Simulation summary

Al4TaNb3O16 (space group Pm) / r2SCAN meta-GGA / cell volume (24 atoms) 282.0 Å³